Computed values

[rVV10] ordered Sn2.5Ge0.5C2 (space group #160): unit-cell volume (hexagonal axes, 30 atoms) = 572.3 Å³
[GFN1-xTB (tight binding)] Ga5N4As (space group #44): unit-cell volume = 294.7 Å³, number of formula units Z = 2
[PET-OMAD-S (machine-learned potential)] PdAuSn8 (space group #21): unit-cell volume = 482.6 Å³, number of formula units Z = 2
[r2SCAN+U] Ag2MnF8 (space group #164): unit-cell volume = 147.8 Å³, number of atoms in the cell = 11
[MACE-MPA-0 (machine-learned potential)] LiNbO3-type zinc tin trioxide (space group #161): unit-cell volume (hexagonal axes, Z = 6) = 351.2 Å³
[DFT (LDA)] Pt2AuZn3 (space group #123): unit-cell volume = 84.85 Å³, number of formula units Z = 1, volume per atom = 14.14 Å³
[DFT-r2SCAN] Ti2Co2NiSi4 (space group P-3m1): unit-cell volume (9 atoms) = 123.3 Å³
[DFT-r2SCAN] Sc4RuAg3 (space group P4/mmm): unit-cell volume = 151.6 Å³, number of formula units Z = 1
[r2SCAN+rVV10] InSn4Sb7 (space group #164): unit-cell volume = 348.1 Å³, number of atoms in the cell = 12
[HISS] Pt3Rh2Al (space group #65): unit-cell volume = 339.9 Å³, number of formula units Z = 4
[MACE-MPA-0 (machine-learned potential)] ideal beta-cristobalite germanium(IV) oxide: unit-cell volume (Z = 8) = 512.8 Å³
[PET-OMat-S (machine-learned potential)] Fe2CoZn (space group P4/mmm): unit-cell volume (Z = 1) = 48.03 Å³
[DFT-r2SCAN] MgNi2F6 (space group #136): unit-cell volume = 197.6 Å³, number of atoms in the cell = 18, volume per atom = 10.98 Å³
[PET-MAD-S 1.6 (machine-learned potential)] SnGeTe2 (space group P4/mmm): unit-cell volume (4 atoms) = 118.8 Å³
[HSEsol] BaErCuSe3 (space group #63): unit-cell volume (Z = 4) = 591.6 Å³
[MACE-MPA-0 (machine-learned potential)] Ba2ZrTiO6 (space group P4/mmm): unit-cell volume (10 atoms) = 143.1 Å³